First-principles data

MgRh3Sn2 (Cmmm) by r2SCAN meta-GGA (remark: metallic, and in good metals electrons carry most of the heat) => Pugh's ductility index (B/G) 2.45, longitudinal sound velocity 5.06 km/s, transverse elastic wave velocity v_t 2.60 km/s, average elastic wave velocity v_m 2.91 km/s, characteristic Debye temperature Θ 344 K, κ_L,min 0.90 W/m·K
K₂CuP₃S₉ (P2₁/c) by r2SCAN+rVV10 => Pugh's ductility index (B/G) 2.14, longitudinal sound velocity 3.59 km/s, transverse elastic wave velocity v_t 1.93 km/s, average elastic wave velocity v_m 2.15 km/s, characteristic Debye temperature Θ 220 K, κ_L,min 0.49 W/m·K
mullite-type Al₅O₆(BO₃) by r2SCAN meta-GGA => Pugh's ductility index (B/G) 2.07, longitudinal sound velocity 9.88 km/s, transverse elastic wave velocity v_t 5.36 km/s, average elastic wave velocity v_m 5.98 km/s, characteristic Debye temperature Θ 802 K, κ_L,min 2.3 W/m·K
C₇H₁₁NO₅ (P1̄) by r2SCAN+rVV10 => Pugh's ductility index (B/G) 3.10, longitudinal sound velocity 4.19 km/s, transverse elastic wave velocity v_t 1.99 km/s, average elastic wave velocity v_m 2.24 km/s, characteristic Debye temperature Θ 327 K, κ_L,min 1.1 W/m·K
Ca₂LaZn₆ (P6/mmm) by r2SCAN meta-GGA (remark: metallic, and in good metals electrons carry most of the heat) => Pugh's ductility index (B/G) 2.32, longitudinal sound velocity 3.91 km/s, transverse elastic wave velocity v_t 2.05 km/s, average elastic wave velocity v_m 2.29 km/s, characteristic Debye temperature Θ 243 K, κ_L,min 0.56 W/m·K
strontium oxyorthosilicate (I4/mcm) by r2SCAN meta-GGA => Pugh's ductility index (B/G) 1.68, longitudinal sound velocity 5.95 km/s, transverse elastic wave velocity v_t 3.43 km/s, average elastic wave velocity v_m 3.81 km/s, characteristic Debye temperature Θ 468 K, κ_L,min 1.2 W/m·K
CuZn₂WO₆ (P1) by r2SCAN meta-GGA => Pugh's ductility index (B/G) 2.16, longitudinal sound velocity 4.94 km/s, transverse elastic wave velocity v_t 2.64 km/s, average elastic wave velocity v_m 2.95 km/s, characteristic Debye temperature Θ 395 K, κ_L,min 1.2 W/m·K
Mg₃V₅O₄(BO₃)₄ (P1) by r2SCAN+U => Pugh's ductility index (B/G) 2.10, longitudinal sound velocity 8.21 km/s, transverse elastic wave velocity v_t 4.43 km/s, average elastic wave velocity v_m 4.94 km/s, characteristic Debye temperature Θ 691 K, κ_L,min 2.1 W/m·K